Computed values

With BEEF-vdW, we obtain for cubic Mn4FeRu3Ni4Ga4 (P-43m) (remark: another spin order may be lower) a total magnetic moment per formula unit of 16.18 μB.
With DFT-PBEsol, we obtain for Co5AlSi4 (P4/mmm) (remark: another spin order may be lower) a magnetic moment per formula unit of 1.90 μB.
Calculations on cubic BaSrGe2O6 (Fm-3m) with DFT-r2SCAN yield a net moment of 0.00 μB/formula unit.
With r2SCAN+rVV10, we obtain for tetragonal ReAlGe (I4mm) a net moment of 0.00 μB/formula unit.
With DFT-HSE06, we obtain for monoclinic Pb2ZnF6 (P2_1/c) a net moment of 0.00 μB/formula unit.
With TPSS, we obtain for MnPdPtCo (P4mm) (remark: another spin order may be lower) a total spin moment per formula unit of 5.58 μB.
Calculations on monoclinic CaTiF5 (C2/c) with DFT-r2SCAN yield a total spin moment per formula unit of 1.00 μB.
With DFT-PBE, we obtain for tetragonal HgCo2S2 (I4/mmm) a net magnetic moment of 0.98 μB per formula unit.